{"formula": "UCoGa5", "sg": "P4/mmm", "case": "+3% uniaxial strain along [001]", "xc": "hybrid DFT (HSE06)", "theoretical band-gap energy [eV]": 0.0, "experiment": "unstrained UCoGa5 (P4/mmm): band gap 0 eV (a metal, no gap)"}